Calculated properties

Ru2B3 (P63/mmc); DFT-r2SCAN; unit cell volume 93.50 Å³; number of atoms in the cell 10
Li2PdGe (F-43m, No. 216); DFT-r2SCAN; unit cell volume 218.6 Å³; number of atoms in the cell 16; volume per atom 13.66 Å³
Th3N4 (R-3m, No. 166); r²SCAN0; unit cell volume (hexagonal axes) 353.9 Å³; number of atoms in the cell 21
DyCr4Al8 (I4/mmm, No. 139); DFT-PBE; unit cell volume (Z = 2) 402.7 Å³
RbMnBi (P4/nmm, No. 129); rev-vdW-DF2; unit cell volume 192.9 Å³; number of formula units Z 2; volume per atom 32.15 Å³
Ba2Si3Ge (Imm2, No. 44); SOGGA; unit cell volume (12 atoms) 295.9 Å³
TlIrSe2 (R-3m, No. 166); r²SCAN+rVV10; unit cell volume (hexagonal axes, Z = 3) 272.0 Å³
PbAl2HfO6 (P4/mmm, No. 123); revPBE; unit cell volume 106.6 Å³; number of atoms in the cell 10
ScCu4Cd (F-43m, No. 216); DFT (LDA); unit cell volume 325.2 Å³; number of atoms in the cell 24; volume per atom 13.55 Å³
Sn2GeSi (P21/m); DFT-r2SCAN; unit cell volume 2291 Å³; number of formula units Z 20
wurtzite BeTe; DFT-r2SCAN; unit cell volume (4 atoms) 90.81 Å³; volume per atom 22.70 Å³
Pb2CdRuO6 (C2/m, No. 12); DFT-r2SCAN; unit cell volume (20 atoms) 269.8 Å³
WMoS4 (P-6m2, No. 187); rev-vdW-DF2; unit cell volume 107.9 Å³; number of formula units Z 1
ThIrSi3 (I4mm); r²SCAN+rVV10; unit cell volume 175.8 Å³; number of formula units Z 2
TaIr2Cu (Immm, No. 71); DFT-r2SCAN; unit cell volume (Z = 2) 115.6 Å³; volume per atom 14.45 Å³
TiRhZn4 (F-43m, No. 216); DFT-r2SCAN; unit cell volume 330.7 Å³; number of formula units Z 4; volume per atom 13.78 Å³
K2Zn2W3O12 (P1); DFT-r2SCAN; unit cell volume 304.4 Å³; number of atoms in the cell 19; volume per atom 16.02 Å³
CdGeAsP (I212121); DFT-r2SCAN; unit cell volume 381.0 Å³; number of atoms in the cell 16
BaCrReO6 (F-43m, No. 216); r²SCAN+U; unit cell volume 464.8 Å³; number of atoms in the cell 36
NbCo6Ag5 (Cmmm, No. 65); DFT-HSE06 (remark: doubtful); unit cell volume (24 atoms) 367.2 Å³
Y3Sc2InN6 (P3m1, No. 156); PET-OMAD-S (machine-learned potential); unit cell volume (12 atoms) 155.2 Å³; volume per atom 12.93 Å³
MoCo (Pm-3m); TPSS (remark: not the ground state); unit cell volume 26.65 Å³; number of atoms in the cell 2
YZnGa5 (P4/mmm, No. 123); HISS; unit cell volume 132.4 Å³; number of atoms in the cell 7
CaNd8S9F8 (Amm2); DFT-r2SCAN; unit cell volume 977.1 Å³; number of formula units Z 2